Computed values

Be2Mg2Se3Te [#160]
functional: PET-MAD-S 1.6 (machine-learned potential)
volume of the unit cell (hexagonal axes): 554.9 Å³
number of formula units Z: 3
volume per atom: 23.12 Å³

GeO4Sn3 [#1]
functional: rVV10
unit cell volume: 154.1 Å³
number of formula units Z: 1
volume per atom: 19.26 Å³

zinc germanide Zn5Ge [#155]
functional: PET-OMat-S (machine-learned potential)
remark: doubtful: it relaxed to a cell whose proportions differ from the given one's by over 8%
volume of the conventional unit cell (hexagonal axes): 299.4 Å³
number of atoms in the cell: 18

damiaoite (In2Pt)
functional: HSE12s
unit cell volume (12 atoms): 261.8 Å³

scandium zirconium nitride Sc4ZrN5 [#71]
functional: GGA-PBEsol
unit-cell volume (20 atoms): 225.0 Å³
volume per atom: 11.25 Å³

barium strontium iron nitride BaSr2Fe2N4 [#2]
functional: r²SCAN
unit cell volume: 992.5 Å³
number of atoms in the cell: 54

cesium barium indium fluoride CsBaInF6 [#74]
functional: r²SCAN
volume of the conventional unit cell: 739.8 Å³
number of formula units Z: 4
volume per atom: 20.55 Å³

MgScZnGa intermetallic [#47]
functional: SCAN+rVV10
cell volume: 70.92 Å³
number of formula units Z: 1

As2B3Sb [#156]
functional: SevenNet-l3i5 (machine-learned potential)
volume of the unit cell (Z = 1): 91.11 Å³

cesium magnesium manganese chloride Cs2MgMnCl6 [#225]
functional: r2SCAN+U
unit cell volume: 1063 Å³
number of atoms in the cell: 40

zircon-type hafnium orthosilicate
functional: r2SCANh
conventional cell volume: 257.3 Å³
number of atoms in the cell: 24

CaMg2Rh intermetallic [#63]
functional: r²SCAN
cell volume: 355.4 Å³
number of atoms in the cell: 16

silver cobalt fluoride Ag3CoF6 [#14]
functional: r2SCAN+U
cell volume V (Z = 2): 273.4 Å³
volume per atom: 13.67 Å³

InAl2GaAsBi3 [Pm]
functional: r²SCAN
unit cell volume: 248.7 Å³
number of atoms in the cell: 8

AlCdSbSe [#160]
functional: r²SCAN
cell volume V (hexagonal axes, Z = 3): 347.5 Å³
volume per atom: 28.96 Å³

C15 Ni2Sc
functional: GGA-PBEsol
conventional cell volume (24 atoms): 316.4 Å³

NaBaSn intermetallic [#44]
functional: r²SCAN
unit-cell volume (Z = 4): 421.9 Å³

CuGe [P213]
functional: r²SCAN
cell volume: 118.2 Å³
number of formula units Z: 4

Sb2Te3 [P-3m1]
functional: r2SCAN+rVV10
unit cell volume (5 atoms): 166.9 Å³
volume per atom: 33.39 Å³

Al3BC [P63/mmc]
functional: r²SCAN
volume of the conventional unit cell: 120.8 Å³
number of formula units Z: 2

H4LiNa3Se4 [#3]
functional: PET-OMAD-S (machine-learned potential)
volume of the conventional unit cell: 270.3 Å³
number of formula units Z: 1
volume per atom: 22.52 Å³

Al4As2B5GaP8 [#8]
functional: GGA-PBEsol
remark: doubtful: it relaxed to a cell whose proportions differ from the given one's by over 8%
cell volume V (Z = 2): 644.7 Å³

mercury beryllium telluride HgBe2Te3 [#9]
functional: r2SCAN+rVV10
unit cell volume (Z = 4): 620.2 Å³
volume per atom: 25.84 Å³

C7H8Te [#4]
functional: r2SCAN+rVV10
unit-cell volume: 361.8 Å³
number of atoms in the cell: 32

pyrochlore terbium stannate
functional: r²SCAN
unit-cell volume (Z = 8): 1130 Å³
volume per atom: 12.84 Å³

Ir8Ag5Rh intermetallic [#38]
functional: PET-OMat-S (machine-learned potential)
unit cell volume: 437.7 Å³
number of formula units Z: 2

cubic rubidium zinc fluoride
functional: GGA-PBEsol
cell volume V: 69.21 Å³
number of atoms in the cell: 5
volume per atom: 13.84 Å³

calcium manganese titanium oxide Ca2MnTiO6 [#14]
functional: r2SCAN+U
cell volume V (20 atoms): 214.6 Å³

barium calcium tin antimonide Ba2CaSn2Sb4 [#12]
functional: r2SCAN+rVV10
cell volume V (18 atoms): 608.2 Å³
volume per atom: 33.79 Å³

InGa7Te2Se6 [P3m1]
functional: BEEF-vdW
cell volume V: 475.1 Å³
number of formula units Z: 1
volume per atom: 29.69 Å³

RbLa2InO5 [Pnma]
functional: r²SCAN
cell volume V: 609.1 Å³
number of formula units Z: 4

Al3BO6 [#62]
functional: HSE06
cell volume: 329.2 Å³
number of formula units Z: 4